Calculated properties

Formula  Symmetry  System  Method  Result  experiment
ScBr3  R-3  -  GW (G0W0 from r2SCAN)  calculated direct band gap 5.58 eV; renormalisation factor Z at the valence-band maximum 0.78; quasiparticle weight at the conduction band minimum 0.74; calculated E_g (with SOC) 5.26 eV; calculated SOC-corrected minimum direct gap 5.52 eV  optical gap = 3.5 eV (p to d band edge, approximate, optical absorption)
In2Au4SbAs  I4/mmm  -  HSE06  calculated E_g 0.00 eV  -
Sc5CBi2Sb  P4/mmm  -  r2SCAN  minimum scandium–carbon bond distance d_min 2.21 Å; minimum scandium–antimony bond distance d_min 2.91 Å; minimum scandium–bismuth bond distance d_min 3.02 Å  -
BiScO4  Cmmm  -  r2SCAN shifted to the HSE06 gap  refractive index n_a at 589 nm 2.46; RI at 589 nm (along b) 2.24; refractive index along the c axis at 589 nm 2.33  -
PtTe5  Cmmm  -  r2SCAN+rVV10  density of states at the Fermi energy including spin-orbit interaction 0.27 per eV per atom  -
Ni12IrPt3  P4/mmm  -  r2SCAN  per-atom electron population of the occupied Ni(3d) states 8.7; nickel 3d band centre (filled states only, Fermi level at zero) -2.29 eV; per-atom electron population of the occupied Ir(5d) states 8.1; iridium 5d band centre (filled states only, Fermi level at zero) -3.43 eV; per-atom electron population of the occupied Pt(5d) states 9.1; platinum 5d band centre (filled states only, Fermi level at zero) -3.95 eV  -
MoMnGe  I4/mmm  -  r2SCAN  unscreened Drude plasma energy 2.68 eV; minimum Drude plasma frequency over polarization directions 1.47 eV; ħω of the lowest plasmon 19.97 eV; solar-weighted absorptance of an optically thick sample 45 %; luminous transmittance of a 10 nm thick film 24 %; width of the hyperbolic region 0.00 eV  -
SrRu2O6  P-31m  +2.25% shear deformation between [1-100] and [0001]  optB88-vdW  E(ε) − E(0) 0.800 meV atom⁻¹; shear stress 0.879 GPa  -